DFT results

zinc-blende beryllium sulfide in F-43m by r2SCAN+D3(BJ) => cell volume V (Z = 4) 114.3 Å³, volume per atom 14.29 Å³
Ga4NP3 in P3m1 by DFT-PBEsol => volume of the conventional unit cell (8 atoms) 142.7 Å³, volume per atom 17.84 Å³
HfZrRuCo in F-43m by DFT-PBEsol => unit cell volume (Z = 4) 257.4 Å³
SrPb2Sb2 in R-3m by rev-vdW-DF2 => unit cell volume (hexagonal axes) 522.6 Å³, number of formula units Z 3
MnNiAs2 in Pmn2_1 by DFT-r2SCAN => cell volume 123.8 Å³, number of formula units Z 2
Ca2ZnHgAs2 in Cm by N12 => unit-cell volume (12 atoms) 281.2 Å³, volume per atom 23.44 Å³
TiRu6Si5 in Cmmm by HSE03 => conventional cell volume 300.1 Å³, number of formula units Z 2
ErVO4 (erbium orthovanadate) in I4_1/a by DFT-r2SCAN => cell volume 275.5 Å³, number of formula units Z 4
Sr2H2BrI in P4mm by DFT (LDA) => unit-cell volume (6 atoms) 131.9 Å³
ScTiPt2 in Cm by DFT-r2SCAN => unit cell volume (24 atoms) 413.0 Å³
YTaN2O in Ima2 by DFT-PBEsol => unit-cell volume (Z = 4) 244.7 Å³, volume per atom 12.24 Å³
NbI3 in Cc by r2SCAN+rVV10 => cell volume V 1106 Å³, number of atoms in the cell 32
Rb5AuSn4 in P-1 by DFT-r2SCAN => unit cell volume (Z = 2) 881.4 Å³
Ta6C3N in R3 by r2SCAN+SOC => volume of the conventional unit cell (hexagonal axes, Z = 3) 378.8 Å³, volume per atom 12.63 Å³
ScGeSbSe4 in R3m by DFT (LDA) => unit cell volume (hexagonal axes, 21 atoms) 488.6 Å³
BeO (beryllium oxide) in F-43m by SCAN+rVV10 => cell volume V (Z = 4) 54.37 Å³
Co7Ni in Immm by DFT-r2SCAN => cell volume V 172.1 Å³, number of formula units Z 2, volume per atom 10.76 Å³
Y8CoGa2 in C2/m by DFT-r2SCAN => cell volume V 587.6 Å³, number of atoms in the cell 22
MgCd4HgS6 in Cm by AM05 => cell volume 599.1 Å³, number of formula units Z 2
MgZnIn2F6 in Fm-3m by DFT (LDA) => unit-cell volume 515.7 Å³, number of formula units Z 4
Zr2S in P-3m1 by DFT-r2SCAN => volume of the unit cell (Z = 1) 60.98 Å³
HfTeS4 in C2/m by SevenNet-l3i5+D3(BJ) (machine-learned potential) => cell volume V 267.5 Å³, number of atoms in the cell 12
Ga2AlPAs2 in I-4m2 by DFT-PBEsol => volume of the conventional unit cell 262.4 Å³, number of atoms in the cell 12
Li2V3SeO8 in R-3m by PBE+U => conventional cell volume (hexagonal axes, 42 atoms) 464.1 Å³, volume per atom 11.05 Å³
Mg5CrAs4 in R3m by r2SCAN+rVV10 => cell volume (hexagonal axes) 3650 Å³, number of atoms in the cell 180
wurtzite GaP in P63mc by DFT-PBEsol => unit cell volume 80.39 Å³, number of atoms in the cell 4
SnSi2Ge3 in P3m1 by GFN1-xTB (tight binding) => cell volume V 147.6 Å³, number of formula units Z 1
Hf3Ga3Al2 in Cmcm by DFT-r2SCAN => unit cell volume (Z = 4) 560.6 Å³, volume per atom 17.52 Å³
Ca2Mg4AsBi3 in Cm by PET-MAD-S 1.6+D3(BJ) (machine-learned potential) => unit-cell volume (20 atoms) 555.4 Å³
Ca2SbBr in P4/mmm by SOGGA => cell volume V 117.7 Å³, number of formula units Z 1, volume per atom 29.42 Å³
Ba3Si4P6 in P2_1/m by DFT-r2SCAN => cell volume (Z = 2) 633.4 Å³
LaCuOS in P4/nmm by PBE0 => volume of the unit cell (8 atoms) 135.8 Å³